Simulation summary

Nb4 Pd1 in C2/m by r²SCAN => formation energy relative to the convex hull 70 meV/atom, cohesive energy E<sub>c</sub> 6.05 eV per atom, DOS at E<sub>F</sub> 0.86 per eV per atom, Sommerfeld parameter γ from the bare DOS at E<sub>F</sub> 10.20 mJ/(mol K²), theoretical density 9.19 g cm⁻³